According to SCAN+rVV10, B6Nb2Ti (space group R-3m) has a V/N of 9 Å3/atom.
At the r²SCAN shifted to the HSE06 gap level, MoN2Na4O2 (space group P-1) shows a long-wavelength refractive index of 1.91, an ε_inf of 3.64, a n(589 nm) of 1.97, a birefringence Δn at long wavelengths of 0.253, a 589 nm birefringence of 0.299 and an Abbe number (νd) of 19.
According to r²SCAN+U+rVV10, GeI6TlV (space group P312) has an energy offset ΔE to the next same-spin valence band of 0.05 eV.
According to hybrid DFT (HSE06), the Be(Ga)–N(O) center in β-Ga2O3 (remark: Be_Ga–N_O(+6) has rearranged away from the named sites; the host may rearrange around Be_Ga–N_O(+6); Be_Ga–N_O(+6) may not be converged) has a metastable (+6/+5) defect level above the top of the valence band of 0.69 eV and a metastable (+6/+5) defect level below the bottom of the conduction band of 3.50 eV.
At the r²SCAN+rVV10 level, Be4Te3Se (space group P-4m2) shows a net magnetization of 0.0 μB/atom.
At the DFT (r2SCAN) level, K2O12P4Zn (space group Cc) shows a bulk modulus divided by modulus of rigidity of 1.67, a speed of sound (longitudinal) of 5.04 km/s, a vt of 2.91 km/s, an average sound speed v_avg of 3.23 km/s, a Debye temperature of 402 K and a minimum lattice thermal conductivity of 1.1 W m⁻¹ K⁻¹.
According to r²SCAN+rVV10, BiLaS (space group P4/nmm) has an ε2 at 3 eV excluding the intraband (Drude) term of 9.5 and an ε2 at 5 eV excluding the intraband (Drude) term of 8.9.
According to hybrid DFT (HSE06), Br5K2Sb (space group C2) has a calculated band gap of 2.3 eV.
According to r²SCAN+rVV10, MgGeP2 (001) on an InGaAs2 (001) [zincblende (100)] substrate has a min. cross-interface atomic distance of 2.40 angstrom.
According to r²SCAN+rVV10, Cs3KPo2 (space group P-4m2) has an electron band mass of 0.30 m₀.
At the DFT (r2SCAN) level, AgMg3Zn2 (space group P4/mmm) shows a V/N of 18 Å3/atom.
At the DFT (r2SCAN) level, Y4Cu2AgAl (space group R-3m) shows an abs. cross section per particle volume (small sphere in water, 400–700 nm) of 21 μm²/μm³ and an abs. cross section per particle volume (small sphere in water, 700–1350 nm) of 8.8 μm²/μm³.
At the DFT (r2SCAN) level, Co2Y5 (space group C2/c) (remark: metallic, and in good metals electrons carry most of the heat) shows a bulk modulus divided by modulus of rigidity of 2.41, a speed of sound (longitudinal) of 3.73 km/s, a vt of 1.93 km/s, an average sound speed v_avg of 2.16 km/s, a Debye temperature of 218 K and a minimum lattice thermal conductivity of 0.49 W m⁻¹ K⁻¹.
According to HISS, the (100) surface of CdHg4SSe4 (space group I-4m2) (8.6 Å film) has a calculated Eg^dir of 1.715 eV.
At the r²SCAN+U level, Ag3UI2Br6 (space group C2/m) shows a b-axis hole effective mass of 0.80 m₀, a mh* (18° from a*) of 1.3 m₀ and a hole effective mass at 18° from the c axis of 3.5 m₀.
According to DFT (r2SCAN), LaCoC (space group P21/c) has an elastic stiffness C44 of 69.7 GPa, an elastic stiffness C55 of 67.4 GPa, an elastic stiffness C66 of 27.5 GPa, an elastic stiffness C15 of -26.8 GPa, an elastic stiffness C25 of -7.1 GPa and an elastic stiffness C35 of -55.6 GPa.
At the DFT (r2SCAN) level, BaSr3Zn2 (space group P4mm) shows a shortest Sr–Zn distance of 3.35 angstrom and a shortest Ba–Zn distance of 3.47 angstrom.
According to DFT (r2SCAN), CePd2Zn3 (space group P6/mmm) has a number of 5d electrons per cerium atom in filled states of 2.5, a centre of gravity of the occupied Ce 5d states with respect to the Fermi energy of -2.33 eV, a number of 4f electrons per cerium atom in filled states of 1.1, a centre of gravity of the occupied Ce 4f states with respect to the Fermi energy of -0.37 eV, a number of 4d electrons per palladium atom in filled states of 9.4 and a centre of gravity of the occupied Pd 4d states with respect to the Fermi energy of -3.28 eV.
According to r²SCAN+rVV10, ZrPtGe (001) on a Ge (111) substrate has a smallest cross-interface atomic separation of 2.45 angstrom and an interface dipole of -0.02 eV.
At the r²SCAN shifted to the HSE06 gap level, Ta2O5 (space group C2) shows an energy at which direct absorption first reaches 1 per micrometre of 4.43 eV, a calculated optical absorption onset relative to Eg of 0.53 eV, an energy at which direct absorption first reaches 10 per micrometre of 4.52 eV, a direct absorption coefficient at 589 nm of 0.00 per μm and an ideal solar cell efficiency for a 0.5 μm thick absorber with direct absorption only of 0.0 %.
At the r²SCAN+rVV10 level, AgAl2Te3Br (space group Cm) shows a V/N of 32 Å3/atom.
According to hybrid DFT (HSE06), Ru6Si5Ti(010) (space group Cmmm) (12.4 Å thick film) (remark: doubtful) has a D(E) averaged from about 0.2 eV below to about 0.2 eV above EF of 0.221 states/eV per atom.
At the r²SCAN with HSE06 band edges level, Ga vacancy in wurtzite GaN (space group P63mc) shows a zero-phonon line for electron capture in charge state 0 of 1.67 eV, a relaxation energy for electron capture in charge state 0 of 0.37 eV, an average phonon energy for electron capture in charge state 0 of 51 meV, a lower bound on the Huang–Rhys factor S for electron capture in charge state 0 of 7.3, a classical electron capture barrier ΔEb (initial charge 0) of 1.12 eV and a free-to-bound emission peak (radiative electron capture, initial q = 0) of 1.29 eV.
According to DFT (r2SCAN), ullmannite-type BiIrS has an enthalpy of formation of -0.4 eV/atom.
At the DFT (r2SCAN) level, O5SiW (space group Cc) shows a static dielectric constant for point-charge screening of 10.2.
At the HSEsol level, Rb3CdI5 (space group I4/mcm) shows a calculated band gap of 3.6 eV.
At the HSE06+D3 level, cubic GaSb shows a calculated smallest direct gap of 1.11 eV, a calculated Eg (with SOC) of 0.86 eV, a volumetric mass density of 5.75 g/cm³ and an energy relative to the most stable decomposition products of -186 meV per atom. Measurements on it find a band gap of 0.72 eV (sphalerite), a band gap of 0.73 eV (zinc blende, 300 K, direct) and a density of 5.6137 g/cm³ (single crystal, 298 K).
At the DFT-PBEsol level, AgAlS3Zn (space group Cm) shows a lowest optical phonon frequency at Γ (imaginary shown as negative) of 48.87 cm^-1, a relative permittivity εr (electronic contribution, averaged over directions) of 6.237 and a directionally averaged long-wavelength refractive index of 2.497.
According to r²SCAN+SOC, electrons in Rb2SeCl6 (space group Fm-3m) has a Seebeck coefficient α for a doping density of 1e+18/cm³ at room temperature of -537 uV/K, a Seebeck coefficient α for a doping density of 1e+19/cm³ at room temperature of -340 uV/K, a Seebeck coefficient α for a doping density of 1e+20/cm³ at room temperature of -158 uV/K and a Seebeck coefficient α for a doping density of 1e+21/cm³ at room temperature of -43 uV/K.
At the DFT (r2SCAN) level, BaC2Ca2F2O6 (space group Cmcm) shows an rms vibrational amplitude of barium along a single axis at T = 0 K of 0.039 angstrom, an rms vibrational amplitude of calcium along a single axis at T = 0 K of 0.047 angstrom, an rms vibrational amplitude of carbon along a single axis at T = 0 K of 0.052 angstrom, an rms vibrational amplitude of oxygen along a single axis at T = 0 K of 0.062 angstrom and an rms vibrational amplitude of fluorine along a single axis at T = 0 K of 0.066 angstrom.
At the PET-OMat-S (machine-learned potential) level, Au4Cu3Mn2 (space group C2/m) shows an enthalpy of formation of -0.1 eV/atom.
At the DFT (r2SCAN) level, CIn4N3Ti8 (space group P-3m1) shows a reflectivity for light of wavelength 450 nm of 49 %, a reflectivity for light of wavelength 550 nm of 54 %, a reflectivity for light of wavelength 633 nm of 54 % and a reflectivity for light of wavelength 650 nm of 54 %.